Calculated properties

Pb3Sn3Se4Te2 (space group C2/m) by PBEsol → volume of the unit cell (24 atoms) 697.9 Å³
YCoMnO5 (space group P4/mmm) by r2SCAN+U → volume of the unit cell 208.2 Å³, number of formula units Z 2
ZnIn2SnSb4 (space group I-42m) by r2SCAN+rVV10 → volume of the unit cell (Z = 2) 525.6 Å³
NbTaSi4 (space group F222) by r2SCAN → volume of the unit cell (24 atoms) 350.6 Å³, volume per atom 14.61 Å³